DFT results

monoclinic LaTaO4 (P21/c), at 600 K by DFT-r2SCAN => a-axis lattice thermal conductivity 1.3 W/(m·K), phonon thermal conductivity along b 1.6 W/(m·K), LTC along the c-axis 2.5 W/(m·K)
Al₅C₃N (P6₃/mmc, No. 194), at 600 K by DFT-r2SCAN => a-axis lattice thermal conductivity 8.3 W/(m·K), phonon thermal conductivity along b 8.3 W/(m·K), LTC along the c-axis 7.6 W/(m·K)
Ru₂O₅ (C2/m, No. 12), at 300 K by DFT-r2SCAN => a-axis lattice thermal conductivity 27 W/(m·K), phonon thermal conductivity along b 37 W/(m·K), LTC along the c-axis 36 W/(m·K)
margarosanite (Ca₂PbSi₃O₉), at 600 K by DFT-r2SCAN => lattice thermal conductivity 1.3 W/(m·K), lattice thermal conductivity κ_pure of isotopically pure material 1.3 W/(m·K), lattice thermal conductivity at a grain size of 100 nm 1.2 W/(m·K), lattice thermal diffusivity 0.46 mm²/s, heat capacity at constant volume (Cv) 2.79 MJ/(m³ K), heat-capacity-weighted anharmonic linewidth (% of frequency) 5.0
RuSbO₄ (P2₁/c, No. 14), at 300 K by DFT-r2SCAN => a-axis lattice thermal conductivity 39 W/(m·K), phonon thermal conductivity along b 34 W/(m·K), LTC along the c-axis 42 W/(m·K)
KLuO2 (R-3m), at 300 K by DFT-r2SCAN => lattice thermal conductivity 10 W/(m·K), lattice thermal conductivity κ_pure of isotopically pure material 10 W/(m·K), lattice thermal conductivity at a grain size of 100 nm 7.0 W/(m·K), lattice thermal diffusivity 4.3 mm²/s, heat capacity at constant volume (Cv) 2.34 MJ/(m³ K), heat-capacity-weighted anharmonic linewidth (% of frequency) 1.9
AgAsO₄ (C2/c, No. 15), at 600 K by DFT-r2SCAN => a-axis lattice thermal conductivity 5.9 W/(m·K), phonon thermal conductivity along b 2.0 W/(m·K), LTC along the c-axis 4.8 W/(m·K)
Ba₅SrTe₆ (C2/m, No. 12), at 600 K by r2SCAN+rVV10 => a-axis lattice thermal conductivity 2.8 W/(m·K), phonon thermal conductivity along b 2.7 W/(m·K), LTC along the c-axis 2.8 W/(m·K)
rhombohedral lanthanum nickel manganite (R-3, No. 148), at 600 K by r2SCAN+U => lattice thermal conductivity 1.5 W/(m·K), lattice thermal conductivity κ_pure of isotopically pure material 1.5 W/(m·K), lattice thermal conductivity at a grain size of 100 nm 1.4 W/(m·K), lattice thermal diffusivity 0.44 mm²/s, heat capacity at constant volume (Cv) 3.34 MJ/(m³ K), heat-capacity-weighted anharmonic linewidth (% of frequency) 7.4
double perovskite Sr₂CaMoO₆, at 300 K by DFT-r2SCAN => a-axis lattice thermal conductivity 2.2 W/(m·K), phonon thermal conductivity along b 2.2 W/(m·K), LTC along the c-axis 2.5 W/(m·K)
BiMn₂O₅ (Pbam, No. 55), at 600 K by r2SCAN+U => a-axis lattice thermal conductivity 2.3 W/(m·K), phonon thermal conductivity along b 3.1 W/(m·K), LTC along the c-axis 3.1 W/(m·K)
orthorhombic perovskite sodium uranate(V), at 300 K by r2SCAN+U => lattice thermal conductivity 3.8 W/(m·K), lattice thermal conductivity κ_pure of isotopically pure material 3.8 W/(m·K), lattice thermal conductivity at a grain size of 100 nm 3.1 W/(m·K), lattice thermal diffusivity 1.5 mm²/s, heat capacity at constant volume (Cv) 2.50 MJ/(m³ K), heat-capacity-weighted anharmonic linewidth (% of frequency) 3.7